Formula; Symmetry; Theory; Fast impact-ionisation onset E_onset (electrons, G0W0) [eV]; Theoretical G₀W₀ bandgap E_g entering the impact ionisation rates [eV]; Hole energy at the onset of rapid impact ionization from G₀W₀ [eV]; G0W0 electron lifetime at 15 eV above the CBM [fs]
skutterudite Ir2Sn3Te3; #148; G₀W₀@r2SCAN; 3.92; 1.14; 3.9; 0.59